First-principles data

La2MgTiO6 [P21/c] by LAK -> volume of the unit cell (Z = 2) 249.6 Å³
PdSc2O4 [P21/c] by r²SCAN -> volume of the unit cell (14 atoms) 162.0 Å³, volume per atom 11.57 Å³
Cs2 O3 Pb2 [No. 199] by HSE06 -> volume of the unit cell (28 atoms) 772.2 Å³
Cr1 H6 Li1 Rb2 [No. 164] by WC -> volume of the unit cell (10 atoms) 149.2 Å³
Ba4 Pd4 Se1 Te3 [No. 44] by GGA-PBEsol -> volume of the unit cell 653.9 Å³, number of formula units Z 2, volume per atom 27.25 Å³
Al1 Ga1 P2 [No. 115] by r²SCAN -> volume of the unit cell 81.67 Å³, number of formula units Z 1
Cu2 Ge1 S1 Se2 [No. 44] by r²SCAN -> volume of the unit cell (Z = 2) 246.2 Å³
Br8 Cd1 Rb6 [No. 225] by r2SCAN+rVV10 -> volume of the unit cell 2464 Å³, number of formula units Z 4, volume per atom 41.07 Å³
samarium oxysulfide [No. 164] by HSE06 -> volume of the unit cell 88.10 Å³, number of atoms in the cell 5
Ir1 N1 V3 [No. 167] by r²SCAN -> volume of the unit cell (hexagonal axes, Z = 6) 355.2 Å³, volume per atom 11.84 Å³
GeSi7 [P3m1] by r²SCAN -> volume of the unit cell 163.5 Å³, number of formula units Z 1
Co1 Hf3 Nb2 Sb2 Ti1 [No. 38] by OFR2 -> volume of the unit cell (Z = 2) 337.2 Å³